Computed values

tetragonal Fe2Ba3O5Te in No. 123 by r2SCAN meta-GGA → shortest Fe–O distance 1.87 Å, shortest Ba–O distance 2.70 Å, shortest Ba–Te distance 3.53 Å
monoclinic Eu2KI5 in No. 14 by r2SCAN+rVV10 → bulk elastic modulus 21 GPa
triclinic Cr4OF11 in No. 1 by r2SCAN+U shifted to the HSE06 gap → refractive index in the long-wavelength limit 1.74, ion-clamped dielectric constant 3.03, n(589 nm) 1.81, Δn (long-wavelength limit) 0.296, refractive-index anisotropy at 589 nm 0.416, direct-transition absorption onset at α = 1 × 10⁴ cm⁻¹ 2.75 eV
AlSbO4 in Cmm2, gap: G0W0, wavelength: 589, thickness: 500 by r2SCAN with independent particles and G0W0's gap, at long wavelengths → n(0) (IPA) 1.83, static birefringence Δn (IPA) 0.080
orthorhombic SnHgLi2S2Te2 in No. 40 by PET-OMAD-S+D3(BJ) (machine-learned potential) → formation energy from the elements -0.53 eV atom⁻¹
triclinic C18H20CuN4O6 in No. 2 by r2SCAN+rVV10 shifted to the HSE06 gap → refractive index in the long-wavelength limit 1.74, ion-clamped dielectric constant 3.02, n(589 nm) 1.78, Δn (long-wavelength limit) 0.380, refractive-index anisotropy at 589 nm 0.441, reciprocal dispersive power 22
hexagonal V3C2Si in No. 194 by HSE06 hybrid DFT → cell volume per atom 10.2 Å^3/atom
Li2Al2CrSbO8 in Cm by r2SCAN+U → electron occupation of the 3p subshell per aluminum atom 0.7, centroid of the occupied Al 3p PDOS (E_VBM = 0) -4.61 eV, electron occupation of the 3d subshell per chromium atom 4.1, centroid of the occupied Cr 3d PDOS (E_VBM = 0) -2.02 eV, electron occupation of the 5s subshell per antimony atom 0.7, centroid of the occupied Sb 5s PDOS (E_VBM = 0) -9.04 eV